Simulation summary

orthorhombic Ca$_{3}$Ga$_{2}$Sn$_{2}$ (space group Immm) was studied in DFT-r2SCAN, where its Ga–Ga nearest-neighbor distance equals 2.39 angstrom, its first-neighbor distance r(Ga–Sn) equals 2.67 angstrom and its first-neighbor distance r(Ca–Ga) equals 3.22 angstrom. Within r2SCAN+rVV10, tetragonal Ba$_{4}$SnTe$_{5}$ (space group I4) is found to have a first-neighbor distance r(Sn–Te) of 2.96 angstrom and a first-neighbor distance r(Ba–Te) of 3.46 angstrom.